{"compound": "CsPbBiBr6", "space_group": "#11", "method": "r2SCAN+rVV10", "magnetic moment per formula unit [μB]": 0.00}
{"compound": "ScAu2Al", "space_group": "#225", "method": "LDA", "magnetic moment per formula unit [μB]": 0.00}
{"compound": "Ca2Fe2O5", "space_group": "#62", "method": "B3LYP", "remark": "in its own antiferromagnetic order", "magnetic moment per formula unit [μB]": 0.00}
{"compound": "RbLuF4", "space_group": "#63", "method": "HSE06", "magnetic moment per formula unit [μB]": 0.00}
{"compound": "Sc4N2S3", "space_group": "#58", "method": "HSE06", "magnetic moment per formula unit [μB]": 0.00}
{"compound": "Gd2Pd2Pb", "space_group": "#127", "method": "PBEsol", "remark": "other calculations of this phase find no net moment", "magnetic moment per formula unit [μB]": 14.16}
{"compound": "CoPd5", "space_group": "#65", "method": "PBEsol", "magnetic moment per formula unit [μB]": 3.66}
{"compound": "CaInSeBr3", "space_group": "#156", "method": "r2SCAN+rVV10", "magnetic moment per formula unit [μB]": 0.00}
{"compound": "CsRbNiCl5", "space_group": "Imm2", "method": "HSE06", "remark": "another spin order may be lower", "magnetic moment per formula unit [μB]": 1.00}
{"compound": "RbVBr3", "space_group": "#194", "method": "HSE03", "remark": "not the ground state", "magnetic moment per formula unit [μB]": 3.0}
{"compound": "BaZnSn", "space_group": "#194", "method": "PBE", "magnetic moment per formula unit [μB]": 0.00}
{"compound": "Co3CuSn4", "space_group": "P3m1", "method": "MS-B86bl", "remark": "another spin order may be lower", "magnetic moment per formula unit [μB]": 4.89}
{"compound": "Co2CrGa", "space_group": "#123", "method": "r2SCAN", "magnetic moment per formula unit [μB]": 3.4}
{"compound": "ScH3", "space_group": "#194", "method": "r2SCAN", "magnetic moment per formula unit [μB]": 0.00}
{"compound": "CaRh2B2", "space_group": "#70", "method": "r2SCAN", "magnetic moment per formula unit [μB]": 0.00}
{"compound": "Tl2CuRhCl6", "space_group": "#146", "method": "r2SCAN", "magnetic moment per formula unit [μB]": 0.00}